Simulation summary

1. Ni₂₀Sn₃B₆ (Fm3̄m, no. 225): DFT (r2SCAN) compression modulus 230 GPa
2. Na₂PtTe₂ (Cmc2₁, no. 36): r²SCAN+rVV10 compression modulus 31 GPa
3. Ge₂MoO₆ (C2/c, no. 15): r²SCAN+U compression modulus 81 GPa
4. FePtSe₄ (P2₁/c, no. 14): DFT-PBEsol (remark: doubtful) compression modulus 134 GPa
5. Ta₄Co₃Ir₃Al₆ (C2, no. 5): PET-OMat-S (machine-learned potential) compression modulus 185 GPa
6. Y₂ZrIr₄Ge₃ (P4̄m2, no. 115): DFT (r2SCAN) compression modulus 167 GPa
7. Ti₅VRu₄ (P4/mmm, no. 123): DFT (r2SCAN) compression modulus 195 GPa
8. PdCu₂Ag (P4/mmm, no. 123): DFT (r2SCAN) compression modulus 149 GPa
9. Nb2Si (Pnma): DFT (r2SCAN) compression modulus 197 GPa
10. ZrSnTe₄ (Cmc2₁, no. 36): r²SCAN+rVV10 compression modulus 26 GPa
11. Hf3Ru2Pd (P4/mmm): DFT (r2SCAN) compression modulus 188 GPa
12. YZrN₂ (R3̄m, no. 166): DFT (r2SCAN) compression modulus 216 GPa